## La2Be2SiO7 (space group P-421m, No. 113)
r2SCAN, quasi-harmonic to first order results
mean linear thermal expansion at 300 K by r2SCAN: 6.9 10⁻⁶/K
mean linear thermal expansion from 300 to 1000 K by r2SCAN: 8.5 10⁻⁶/K
mean Grüneisen parameter at 300 K by r2SCAN: 1.33
thermal pressure coefficient at 300 K by r2SCAN: 3.17 MPa/K
thermal expansion along a at 300 K by r2SCAN: 7.4 10⁻⁶/K
thermal expansion along b at 300 K by r2SCAN: 7.4 10⁻⁶/K